First-principles data

rhombohedral NiTiF6 (R-3) was studied in r²SCAN+U+rVV10, where its magnetic moment per formula unit equals 0.00 μB.
cubic Co7Au (Fm-3m) was studied in r²SCAN+rVV10 (remark: another spin order may be lower), where its net moment equals 13.18 μB/formula unit.
Within r²SCAN, tetragonal Co2SiPN4 (I-4) (remark: the magnetic order is undecided) is found to have a total magnetic moment of 0.00 μB per formula unit.
tetragonal FeNi2Cu (P4/mmm) was studied in r²SCAN, where its net magnetic moment equals 4.6 μB per formula unit.
Within GGA-PBEsol, hexagonal Sc10As3Te3 (P-62m) is found to have a net moment per formula unit of 0.00 μB.
Within r²SCAN, trigonal Li3InO3 (P-31c) is found to have a magnetic moment of 0.00 μB/formula unit.
Within r²SCAN, orthorhombic Na2Pb2Si2O9 (Cmcm) is found to have a magnetic moment of 0.00 μB/formula unit.
CsHf12RhZn3Bi4 (Amm2) was studied in r²SCAN+rVV10, where its magnetic moment equals 0.00 μB per formula unit.
Within r²SCAN+rVV10, tetragonal NaLi3TiO4 (I4_1/a) is found to have a total spin moment per formula unit of 0.00 μB.
cubic AgMn7O12 (Im-3) was studied in r²SCAN+U, where its magnetic moment equals 26.0 μB per formula unit.
monoclinic CdAlGeAs3 (Cc) was studied in r²SCAN+rVV10, where its total spin moment equals 0.00 μB per formula unit.
Within HSE, trigonal BaSnTeO6 (P312) is found to have a total spin moment of 0.00 μB per formula unit.